First-principles data

r²SCAN+U gives rhombohedral NiCoAl2O6 (space group R3, #146) a cell volume V (hexagonal axes) of 265.5 Å³ and a number of formula units Z of 3.
r²SCAN+rVV10 gives jeppeite (potassium hexatitanate) a cell volume V of 527.5 Å³ and a number of formula units Z of 2.
r2SCAN gives Ho3Zr2Sn3 (space group P63/mcm) a cell volume V of 407.5 Å³ and a number of atoms in the cell of 16.
r²SCAN+U predicts that orthorhombic CaCu2O3 (space group Pmmn, #59) has a cell volume V (12 atoms) of 145.0 Å³.
PET-OMat-S (machine-learned potential) predicts that Pd3PtHg2Te6 (space group C2/m) has a cell volume V (Z = 2) of 613.2 Å³.
PBE gives rhombohedral Pd3Au3Sn2 (space group R-3m, #166) a cell volume V (hexagonal axes, 24 atoms) of 434.8 Å³ and a volume per atom of 18.12 Å³.
r2SCAN predicts that orthorhombic CaMgIn2O5 (space group Cmcm, #63) has a cell volume V of 432.7 Å³ and a number of formula units Z of 4.
SG4 gives Mg2Sc2Ag3Zn (space group P-4m2) a cell volume V of 145.6 Å³ and a number of atoms in the cell of 8.